DFT results

chalcopyrite lithium indium ditelluride by rev-vdW-DF2 => total magnetic moment per formula unit 0.00 μB